## NiSi2Sr in R-3m, rhombohedral
r2SCAN meta-GGA results
energy above the convex hull: 0.0 meV atom⁻¹
cohesive energy: 4.52 eV/atom
D(EF): 0.29 per eV per atom
bare electronic specific heat coefficient γ: 2.72 mJ/(mol K²)
density: 4.44 g/cm3

## PScTa in Pnma, orthorhombic
r2SCAN meta-GGA results
constant-volume heat capacity (Cv, 50 K): 10.8 J/(mol K)
constant-volume heat capacity (Cv, 100 K): 34.8 J/(mol K)
constant-volume heat capacity (Cv, 200 K): 59.1 J/(mol K)
constant-volume heat capacity (Cv, 298 K): 66.9 J/(mol K)
constant-volume heat capacity (Cv, 600 K): 72.6 J/(mol K)
constant-volume heat capacity (Cv, 1000 K): 74.1 J/(mol K)

## Ag4Ga5In2 in Immm, orthorhombic
r2SCAN meta-GGA results
energy above the convex hull: 92 meV atom⁻¹
cohesive energy: 2.71 eV/atom
D(EF): 0.30 per eV per atom
bare electronic specific heat coefficient γ: 7.8 mJ/(mol K²)
density: 7.90 g/cm3

## ordered Sr0.5Ca0.5Al in Amm2, orthorhombic
r2SCAN meta-GGA results
energy above the convex hull: 54 meV atom⁻¹
cohesive energy: 2.99 eV/atom
D(EF): 0.64 per eV per atom
bare electronic specific heat coefficient γ: 3.02 mJ/(mol K²)
density: 2.40 g/cm3

## BiIrO4 in P21/c, monoclinic
r2SCAN meta-GGA results
energy above the convex hull: 28 meV atom⁻¹
cohesive energy: 4.48 eV/atom
D(EF): 0.44 per eV per atom
bare electronic specific heat coefficient γ: 6.24 mJ/(mol K²)
density: 10.2 g/cm3
formation energy with SOC: -0.958 eV/atom

## Co6La12Li in Im-3, cubic
PBEsol+DMFT at 600 K with a fixed double counting results
smaller of the magnetic-ion shares of the valence and conduction band edge states in DMFT, taken as 0 when no gap exists or a wide band sets it: 0.00 %
electronic heat capacity coefficient by DMFT: 66 mJ/(mol K²)

## FeSi2Ti2 in C2/m, monoclinic
r2SCAN meta-GGA results
energy above the convex hull: 60 meV atom⁻¹
cohesive energy: 5.32 eV/atom
D(EF): 0.42 per eV per atom
bare electronic specific heat coefficient γ: 5.00 mJ/(mol K²)
density: 4.94 g/cm3

## Ru6SnTi5 in Immm, orthorhombic
r2SCAN meta-GGA results
energy above the convex hull: 8 meV atom⁻¹
cohesive energy: 6.14 eV/atom
D(EF): 0.12 per eV per atom
bare electronic specific heat coefficient γ: 3.4 mJ/(mol K²)
density: 9.05 g/cm3
formation energy with SOC: -0.765 eV/atom